Crystal; Symmetry; Method; Result
C₄H₁₀O; P1; vdW-DF3-opt1; "volume of the conventional unit cell 214.2 Å³; number of formula units Z 2"
VCrB₂; Amm2; HSE12s; volume of the conventional unit cell (Z = 2) 66.74 Å³
NiPt₂Ga₄; P4/mmm; DFT-r2SCAN; volume of the conventional unit cell (Z = 1) 104.2 Å³
HfSn₃O₈; Immm; SevenNet-l3i5+D3(BJ) (machine-learned potential); volume of the conventional unit cell (48 atoms) 598.7 Å³
SrMg₈Cd₇Te₄Se₁₂; P1; HSEsol; volume of the conventional unit cell (Z = 1) 925.8 Å³
SnGeSc₄Se₈; R3m; DFT-PBEsol; "volume of the conventional unit cell (hexagonal axes) 1085 Å³; number of formula units Z 3; volume per atom 25.84 Å³"
LaLuAl₂O₆; R32; MACE-MPA-0 (machine-learned potential); volume of the conventional unit cell (hexagonal axes, Z = 3) 319.1 Å³
Hf₄RuN₅; I4/mmm; DFT-PBE; "volume of the conventional unit cell 228.5 Å³; number of formula units Z 2"
Ni₅Au₃; I4/mmm; EAM (force field); "volume of the conventional unit cell 213.1 Å³; number of formula units Z 2"
CuPdNiSn; F4̄3m; PW91; volume of the conventional unit cell (Z = 4) 238.2 Å³
CdSnSiO₅; C2/c; DFT-HSE06; volume of the conventional unit cell (32 atoms) 394.9 Å³
Ti₄Si₃Pd; P4/mmm; DFT-HSE06; "volume of the conventional unit cell 115.8 Å³; number of formula units Z 1; volume per atom 14.48 Å³"
ScPt₅As; P4/mmm; OFR2; "volume of the conventional unit cell 112.4 Å³; number of formula units Z 1"
Sn₂BiF; P1; r²SCAN+rVV10; "volume of the conventional unit cell (80 atoms) 2255 Å³; volume per atom 28.19 Å³"
AgB₃O₅; Pna2₁; DFT-r2SCAN; volume of the conventional unit cell (36 atoms) 333.4 Å³
ScAsO₃; R3m; r²SCAN+D3(BJ)-ATM; "volume of the conventional unit cell (hexagonal axes, 15 atoms) 215.8 Å³; volume per atom 14.39 Å³"
LiAg₂NbSeS₃; Cm; vdW-DF3-opt1; volume of the conventional unit cell (Z = 2) 423.1 Å³
La₂MgPd₃Be₁₂; P6/mmm; DFT-r2SCAN; "volume of the conventional unit cell 230.0 Å³; number of formula units Z 1; volume per atom 12.78 Å³"
Sc₂PN; P4/mmm; DFT-r2SCAN; "volume of the conventional unit cell 60.96 Å³; number of formula units Z 1"
NbWO₅; I4mm; DFT-PBEsol; volume of the conventional unit cell (Z = 2) 256.4 Å³
ordered Ge₀.₈Sn₀.₂S₀.₆Te₀.₄; I4mm; DFT (LDA); "volume of the conventional unit cell (20 atoms) 455.3 Å³; volume per atom 22.76 Å³"
WSSe; Pm; r²SCAN+D3(BJ); volume of the conventional unit cell (Z = 4) 231.3 Å³
Sm₃O₄Br; Cmcm; DFT-PBE; "volume of the conventional unit cell 610.6 Å³; number of formula units Z 4"
VB₂; R3̄m; DFT-r2SCAN; "volume of the conventional unit cell (hexagonal axes) 79.43 Å³; number of formula units Z 3"
Ag₂MnFeO₃; P2₁2₁2₁; PBE+U; "volume of the conventional unit cell 434.8 Å³; number of formula units Z 4"
SiO₂; I4₁/amd; DFT-PBEsol; "volume of the conventional unit cell 2172 Å³; number of atoms in the cell 108"
Fe₂NiB₂; P2/m; r²SCAN+rVV10; volume of the conventional unit cell (5 atoms) 43.69 Å³
SrLaPd₂Sb₂; P3̄m1; SevenNet-l3i5 (machine-learned potential); volume of the conventional unit cell (Z = 1) 159.0 Å³
Pd₇Au; C2/m; DFT-PBEsol; volume of the conventional unit cell (Z = 2) 238.1 Å³
beta-WB; -; DFT-PBEsol; "volume of the conventional unit cell 82.28 Å³; number of formula units Z 4; volume per atom 10.29 Å³"
InGaTe₃; Cmc2₁; rVV10; "volume of the conventional unit cell 669.6 Å³; number of formula units Z 4; volume per atom 33.48 Å³"
Si3O4BrCl3; C2; DFT-r2SCAN; "volume of the conventional unit cell 1147 Å³; number of formula units Z 4"